Simulation summary

## Li2Ba4Cd3As6 (Cmcm)
r²SCAN+rVV10 results
energy above the ground-state hull: 0.0 meV/atom
crystal binding energy relative to isolated atoms: 3.33 eV atom⁻¹
ρ: 5.60 g/cc

## Rb5KTe3 (C2/c)
r²SCAN+rVV10 results
energy above the ground-state hull: 18 meV/atom
crystal binding energy relative to isolated atoms: 2.59 eV atom⁻¹
ρ: 3.15 g/cc
SOC-corrected formation energy: -1.185 eV atom⁻¹

## Ba9Ca3La4Fe8O30 (P1)
r²SCAN+U results
energy above the ground-state hull: 0.0 meV/atom
ρ: 5.71 g/cc

## C10H28Cl4P4Si (P-1)
r²SCAN+rVV10 results
energy above the ground-state hull: 34 meV/atom
crystal binding energy relative to isolated atoms: 3.87 eV atom⁻¹
ρ: 1.46 g/cc

## Ra2PbF6 (Immm)
DFT (r2SCAN) results
energy above the ground-state hull: 13 meV/atom
crystal binding energy relative to isolated atoms: 4.78 eV atom⁻¹
ρ: 7.07 g/cc
SOC-corrected formation energy: -3.509 eV atom⁻¹

## Li2TlReBr8 (P-1)
r²SCAN+rVV10 results
energy above the ground-state hull: 65 meV/atom
crystal binding energy relative to isolated atoms: 3.01 eV atom⁻¹
ρ: 5.16 g/cc
SOC-corrected formation energy: -0.871 eV atom⁻¹

## Ca5As8 (C2/m)
r²SCAN+rVV10 results
energy above the ground-state hull: 17 meV/atom
crystal binding energy relative to isolated atoms: 3.73 eV atom⁻¹
ρ: 4.07 g/cc

## Pb2MnPaS5 (Cmc21)
DFT (r2SCAN) results
energy above the ground-state hull: 40 meV/atom
crystal binding energy relative to isolated atoms: 4.48 eV atom⁻¹
ρ: 6.35 g/cc
SOC-corrected formation energy: -1.094 eV atom⁻¹

## SrPdO3 (C2221)
DFT (r2SCAN) results
energy above the ground-state hull: 9 meV/atom
crystal binding energy relative to isolated atoms: 4.50 eV atom⁻¹
ρ: 6.19 g/cc

## NbIrCuGa (F-43m)
DFT (r2SCAN) results
energy above the ground-state hull: 85 meV/atom
crystal binding energy relative to isolated atoms: 5.46 eV atom⁻¹
ρ: 11.88 g/cc
SOC-corrected formation energy: -0.388 eV atom⁻¹

## C7H6BrCl (Pna21)
r²SCAN+rVV10 results
energy above the ground-state hull: 147 meV/atom
crystal binding energy relative to isolated atoms: 4.78 eV atom⁻¹
ρ: 1.90 g/cc

## Na3Tl(TeO3)2 (P-3)
DFT (r2SCAN) results
energy above the ground-state hull: 54 meV/atom
crystal binding energy relative to isolated atoms: 3.66 eV atom⁻¹
ρ: 4.99 g/cc
SOC-corrected formation energy: -1.391 eV atom⁻¹